First-principles data

rhombohedral Ga₂Al₂PSb₃ (space group R3m) was studied in PET-MAD-S 1.6 (machine-learned potential), where its volume of the conventional unit cell (hexagonal axes) equals 648.5 Å³ and its number of atoms in the cell equals 24.